First-principles data

rVV10 predicts that indium monotelluride (InTe) in No. 12 has a cell volume V of 298.8 Å³, a number of formula units Z of 4 and a volume per atom of 37.35 Å³.
vdW-DF3-opt1 predicts that PbGe in No. 156 has a cell volume V (Z = 3) of 174.1 Å³ and a volume per atom of 29.01 Å³.